DFT results

At the DFT (r2SCAN) level, rhombohedral Bi3CmRu4O14 (No. 166) shows a volume of the conventional unit cell (hexagonal axes) of 827.0 Å³ and a number of atoms in the cell of 66.
According to rVV10, rhombohedral SnHgSeTe (No. 160) has a volume of the conventional unit cell (hexagonal axes) of 347.0 Å³ and a number of atoms in the cell of 12.
According to r²SCAN+rVV10, triclinic C6H16N6NiS2 (No. 2) has a volume of the conventional unit cell (Z = 1) of 282.1 Å³.
At the DFT-LDA level, tetragonal BePbZn2S4 (No. 121) shows a volume of the conventional unit cell (Z = 2) of 315.2 Å³.